Compound; Symmetry; Case; Functional; Remark; Result
glassy Te₀.₅₅Se₀.₂₃Ge₀.₂₂; -; -; r2SCAN with HSE06's shift; a learned potential made the glass; n (λ = 1550 nm) 3.642
LiTiIrSn; F4̄3m; -; HSE; -; median ħω of optical transitions 4.288 eV
Pm₂NpN₄; Pbam; -; r²SCAN; -; enthalpy of formation -1.6 eV/atom
chalcopyrite CuGaSe2; I-42d; interstitial Se; r2SCAN with HSE06 band edges; -; "ZPL position for electron capture by a center of charge +1 1.05 eV; avg. phonon energy (e⁻ capture at q = +1) 19 meV"
In₃GaAlAs₅; R3m; -; SOGGA11-X; -; calculated energy band gap 2.2 eV
Ni₅Pd; Cmmm; -; r²SCAN; -; "interband contribution to ε2 at 3 eV 10; interband contribution to ε2 at 5 eV 4.7"
Sc₅Sb₂As₂; Cmce; -; r²SCAN; -; magnetic moment 0.3 μ_B/atom
K₂CaCdBi₂; Ibam; -; r2SCAN+rVV10; -; calculated energy band gap 0.9 eV